First-principles data

Within GGA-PBEsol, IrMnPtTi (Pmmm) (lattice parameters set to TiMnCoPt values) (remark: doubtful) is found to have a magnetocrystalline anisotropy (positive for an easy axis) of -0.055 meV/atom and a magnetocrystalline anisotropy per volume (positive for an easy axis) of -0.677 MJ/m³.